[r2SCAN] intermetallic PaFeAl in C2/m, no. 12 (remark: another defect is cheaper): minimum anti-site pair energy = 2.48 eV